Q: What does r2SCAN+rVV10 give for epsilon-InSe?
A: The lattice thermal conductivity in its best direction at 300 K by the Boltzmann equation in r2SCAN is 11.48 W/(m K).

Task: estimate the r2SCAN meta-GGA result for LaPr3Ga4O12 in Pm.
Answer: lattice thermal conductivity in its best direction at 300 K by the Boltzmann equation in r2SCAN 6.17 W/(m K)

Q: What does r2SCAN meta-GGA give for ZrGeO4 in I41/a (temperature: 300)?
A: The lattice thermal conductivity in its best direction at 300 K by the Boltzmann equation in r2SCAN is 15.21 W/(m K), the mean lattice thermal conductivity with one isotope of each element at 300 K by the Boltzmann equation in r2SCAN is 13.64 W/(m K), the share of the heat-carrying phonons' scattering that is by four-phonon collisions at 300 K by the Boltzmann equation in r2SCAN is 1.9 %, the free path beyond which half of the heat is carried at 300 K by the Boltzmann equation in r2SCAN is 34.6 nm, the lattice thermal conductivity along a at 300 K by the Boltzmann equation in r2SCAN is 15.21 W/(m K) and the lattice thermal conductivity along b at 300 K by the Boltzmann equation in r2SCAN is 15.21 W/(m K).

Task: estimate the r2SCAN meta-GGA result for Pb2YSbO6 in C2/c.
Answer: lattice thermal conductivity in its best direction at 300 K by the Boltzmann equation in r2SCAN 1.58 W/(m K)

Task: estimate the r2SCAN meta-GGA result for wolframite InTaO4 in P2/c.
Answer: lattice thermal conductivity in its best direction at 300 K by the Boltzmann equation in r2SCAN 16.04 W/(m K) and ratio of the lattice thermal conductivity to the linear expansion at 300 K in r2SCAN 3.19 MW/m

Q: What does r2SCAN meta-GGA give for Cs2CuNbTe4 in Pca21 (temperature: 300)?
A: The lattice thermal conductivity in its best direction at 300 K by the Boltzmann equation in r2SCAN is 0.19 W/(m K), the mean lattice thermal conductivity with one isotope of each element at 300 K by the Boltzmann equation in r2SCAN is 0.17 W/(m K), the share of the heat-carrying phonons' scattering that is by four-phonon collisions at 300 K by the Boltzmann equation in r2SCAN is 15.0 %, the free path beyond which half of the heat is carried at 300 K by the Boltzmann equation in r2SCAN is 8.6 nm, the lattice thermal conductivity along a at 300 K by the Boltzmann equation in r2SCAN is 0.17 W/(m K) and the lattice thermal conductivity along b at 300 K by the Boltzmann equation in r2SCAN is 0.15 W/(m K).

Q: What does r2SCAN+rVV10 give for Hg₂Cd₂ZnTe₅ in C2 (temperature: 300)?
A: The lattice thermal conductivity in its best direction at 300 K by the Boltzmann equation in r2SCAN is 0.92 W/(m K), the mean lattice thermal conductivity with one isotope of each element at 300 K by the Boltzmann equation in r2SCAN is 0.89 W/(m K), the share of the heat-carrying phonons' scattering that is by four-phonon collisions at 300 K by the Boltzmann equation in r2SCAN is 30.9 %, the free path beyond which half of the heat is carried at 300 K by the Boltzmann equation in r2SCAN is 66.2 nm, the lattice thermal conductivity along a at 300 K by the Boltzmann equation in r2SCAN is 0.90 W/(m K) and the lattice thermal conductivity along b at 300 K by the Boltzmann equation in r2SCAN is 0.83 W/(m K).

Task: estimate the r2SCAN meta-GGA result for Mg2CdAs2 in I41/acd.
Answer: lattice thermal conductivity in its best direction at 300 K by the Boltzmann equation in r2SCAN 1.45 W/(m K)

Q: What does r2SCAN meta-GGA give for Zn₃Se₂S in Cc?
A: The lattice thermal conductivity in its best direction at 300 K by the Boltzmann equation in r2SCAN is 15.59 W/(m K).

Task: estimate the r2SCAN meta-GGA result for vysotskite (PdS) in P42/m.
Answer: lattice thermal conductivity in its best direction at 300 K by the Boltzmann equation in r2SCAN 23.61 W/(m K)

Q: What does r2SCAN meta-GGA give for Cs₃BAsP in Cc?
A: The lattice thermal conductivity in its best direction at 300 K by the Boltzmann equation in r2SCAN is 0.41 W/(m K).

Q: What does r2SCAN meta-GGA give for orthorhombic ZnGeN₂ in Pna2₁?
A: The lattice thermal conductivity in its best direction at 300 K by the Boltzmann equation in r2SCAN is 68.51 W/(m K).

Q: What does r2SCAN meta-GGA give for Ga₃VO₇ in R3m?
A: The lattice thermal conductivity in its best direction at 300 K by the Boltzmann equation in r2SCAN is 4.24 W/(m K).

Q: What does r2SCAN+rVV10 give for MgCd2ZnSe4 in I-4?
A: The lattice thermal conductivity in its best direction at 300 K by the Boltzmann equation in r2SCAN is 5.21 W/(m K).

Task: estimate the r2SCAN meta-GGA result for GaAl₃O₆ in R3 (temperature: 300, grain: 20).
Answer: lattice thermal conductivity in its best direction at 300 K by the Boltzmann equation in r2SCAN 19.56 W/(m K), mean lattice thermal conductivity with one isotope of each element at 300 K by the Boltzmann equation in r2SCAN 18.70 W/(m K), share of the heat-carrying phonons' scattering that is by four-phonon collisions at 300 K by the Boltzmann equation in r2SCAN 2.8 %, free path beyond which half of the heat is carried at 300 K by the Boltzmann equation in r2SCAN 80.7 nm, lattice thermal conductivity along a at 300 K by the Boltzmann equation in r2SCAN 18.10 W/(m K) and lattice thermal conductivity along b at 300 K by the Boltzmann equation in r2SCAN 18.10 W/(m K)

Task: estimate the r2SCAN meta-GGA result for Ca₂V₂O₇ in P1̄.
Answer: lattice thermal conductivity in its best direction at 300 K by the Boltzmann equation in r2SCAN 3.08 W/(m K) and rise in the lattice thermal conductivity in r2SCAN at 300 K with one isotope of each element 0.22 %